First-principles data

We ran DFT (r2SCAN) on CeFeGe3 in I4mm and found that its percent expansion of the a axis for 1% volume expansion is 0.42 and its axial strain ε_c (%) at a volume strain of 1% is 0.17.
When TiTaMoO6 in P-31c is calculated with r2SCAN+U, the percent expansion of the a axis for 1% volume expansion is 0.18 and the axial strain ε_c (%) at a volume strain of 1% is 0.63.